First-principles data

Crystal	Space group	Method	Result
La3ScSn2	Immm	r²SCAN	ε″ (interband, 0.5 eV) 35; ε″ (interband, 0.75 eV) 26; ε″ (interband, 1 eV) 20; ε″ (interband, 1.25 eV) 20; ε″ (interband, 1.5 eV) 21; ε″ (interband, 2 eV) 15
In2 Pd1	Fm$\bar{3}$m	r²SCAN	ε″ (interband, 0.5 eV) 32; ε″ (interband, 0.75 eV) 25; ε″ (interband, 1 eV) 21; ε″ (interband, 1.25 eV) 10; ε″ (interband, 1.5 eV) 7.5; ε″ (interband, 2 eV) 7.5
Cu3 Ge1 Ni4	Pmma	r²SCAN	ε″ (interband, 0.5 eV) 77; ε″ (interband, 0.75 eV) 56; ε″ (interband, 1 eV) 40; ε″ (interband, 1.25 eV) 33; ε″ (interband, 1.5 eV) 27; ε″ (interband, 2 eV) 16
Al1 Ru2 Zr1	P4/mmm	r²SCAN	ε″ (interband, 0.5 eV) 32; ε″ (interband, 0.75 eV) 17; ε″ (interband, 1 eV) 7.4; ε″ (interband, 1.25 eV) 11; ε″ (interband, 1.5 eV) 11; ε″ (interband, 2 eV) 13
Ga1 La2 Pd4 Si3	P$\bar{4}$m2	r²SCAN	ε″ (interband, 3 eV) 6.9; ε″ (interband, 5 eV) 7.2
Sr2MgIr4Sn3	P-4m2	r²SCAN	ε″ (interband, 0.5 eV) 59; ε″ (interband, 0.75 eV) 41; ε″ (interband, 1 eV) 29; ε″ (interband, 1.25 eV) 26; ε″ (interband, 1.5 eV) 21; ε″ (interband, 2 eV) 18
MgZn2-type PuOs$_2$	-	r²SCAN	ε″ (interband, 0.5 eV) 70; ε″ (interband, 0.75 eV) 67; ε″ (interband, 1 eV) 65; ε″ (interband, 1.25 eV) 58; ε″ (interband, 1.5 eV) 47; ε″ (interband, 2 eV) 34
Cu2 Hf1 Si4 Zr1	P4mm	r²SCAN	ε″ (interband, 3 eV) 15; ε″ (interband, 5 eV) 13